compound; symmetry; theory; volume of the conventional unit cell (hexagonal axes, 12 atoms) [Å³]
CaVO2; R-3m; hybrid DFT (HSE06); 138.6